Simulation summary

Compound & Space group & Theory & Field gradient Vzz (C) [×10²¹ V/m²] & Field gradient's asymmetry (C) \\
\hline
tetragonal Y$_{4}$CSe$_{3}$ & I4/mmm, No. 139 & DFT (r2SCAN) & -2.47 & 0.00 \\